DFT results

At the HSE06 + SOC level, the junction between AlGaAs (Al fraction 0.1875) and AlGaAs (Al fraction 0.625), strained to In$_{0.4375}$Ga$_{0.5625}$P (001) shows an electron barrier from Al$_{0.1875}$Ga$_{0.8125}$As into Al$_{0.625}$Ga$_{0.375}$As of 0.115 eV, a hole barrier from Al$_{0.1875}$Ga$_{0.8125}$As into Al$_{0.625}$Ga$_{0.375}$As of 0.255 eV, a computed band gap of Al$_{0.1875}$Ga$_{0.8125}$As of 1.55 eV and a computed band gap of Al$_{0.625}$Ga$_{0.375}$As of 1.92 eV. At the r2SCAN level, orthorhombic La$_{6}$Ag$_{5}$Al (Cmmm, No. 65) shows a shear modulus of 17.3 GPa, an E of 46.9 GPa, a Poisson ratio (ν) of 0.35, a ρ of 6.96 g/cm3, a K of 53.2 GPa and a universal anisotropy index A^U of 0.81. At the r2SCAN level, cubic Sc$_{4}$RhIn$_{3}$ (Im$\bar{3}$m, No. 229) shows a bulk modulus B of 89 GPa. According to r2SCAN, orthorhombic Sr$_{2}$RhCu (Amm2, No. 38) has a ratio of absorption cross-section to particle volume for a small sphere suspended in water at wavelengths of 400 to 700 nm of 21 μm²/μm³ and a ratio of absorption cross-section to particle volume for a small sphere suspended in water at wavelengths of 700 to 1350 nm of 7.6 μm²/μm³. According to r2SCAN, trigonal HgZn$_{3}$Se$_{2}$Te$_{2}$ (P3m1, No. 156) (uniaxial strain ε = +3% along [11$\bar{2}$0]) (remark: without LO-TO splitting) has a highest-frequency Γ mode without LO–TO splitting of 215 cm-1. According to PBEsol, orthorhombic K$_{2}$VCl$_{3}$F (Immm, No. 71) (ferromagnetic (110) planes stacked antiferromagnetically) has a maximum site-projected spin moment of 2.077 μB and a ΔE with respect to the FM-initialized state of -70.53 meV per V atom. At the r²SCAN+U level, orthorhombic CoIn$_{2}$TeO$_{8}$ (Cmmm, No. 65) shows a ρλ figure of merit along the worst transport axis of 78.0 ×10⁻¹⁶ Ω m². According to PET-OMat-S (machine-learned potential), a substitutional Bi impurity at the Te site (next to 4 Hg) in orthorhombic CdHg$_{4}$Se$_{2}$Te$_{3}$ (F222, No. 22) (1/9 substitution) has a substitution energy E$_{sub}$ of 1.05 eV. According to r²SCAN+rVV10, tetragonal InAlBi$_{2}$ (I$\bar{4}$2d, No. 122) has a cell volume per atom of 34.7 Å³ per atom. According to PBEsol, MnFe3Al2 (Cmmm) (at 8 GPa) has an a of 3.961 Å, a length of lattice vector b of 11.82 Å, a unit cell dimension c of 2.764 Å, a ρ of 7.092 g/cm3, an average nearest-neighbour interatomic distance of 2.381 Å and a shortest Mn nearest-neighbour distance of 2.352 Å. At the r2SCAN level, TiFeRuIr (F-43m) shows a Fermi-level DOS projected onto Ti 3d orbitals (per eV per Ti atom) of 0.24, a Fermi-level DOS projected onto Fe 3d orbitals (per eV per Fe atom) of 0.19, a Fermi-level DOS projected onto Ru 4d orbitals (per eV per Ru atom) of 0.16 and a Fermi-level DOS projected onto Ir 5d orbitals (per eV per Ir atom) of 0.12. According to HSE06, AgMnAsS3 (P4322) has a computed bandgap energy of 2.06 eV.